Simulation summary

According to DFT-r2SCAN, Ca₂MnNi₂ [C2/m, monoclinic] has a volume of the conventional unit cell (10 atoms) of 195.4 Å³ and a volume per atom of 19.54 Å³.
At the GFN1-xTB (tight binding) level, SnSi₃C₂Ge₂ [P3m1, trigonal] shows a volume of the conventional unit cell of 132.3 Å³ and a number of atoms in the cell of 8.
At the DFT-r2SCAN level, GaZrTe [P4/nmm] shows a volume of the conventional unit cell of 131.9 Å³, a number of formula units Z of 2 and a volume per atom of 21.99 Å³.
At the HISS level, MnAu2Ga [Fm-3m] shows a volume of the conventional unit cell of 268.9 Å³, a number of atoms in the cell of 16 and a volume per atom of 16.80 Å³.